First-principles data

monoclinic Cs₃GdO₃ in C2/m, Gd-155 Moessbauer spectrometry
functional: r2SCAN+rVV10
δ(Gd) relative to the SmPd₃ source: 0.37 mm/s
Gd quadrupole interaction eQV_zz: 11.40 mm/s
EFG Vzz (Gd): 25.9 ×10²¹ V/m²
EFG asymmetry parameter η at the Gd site: 0.46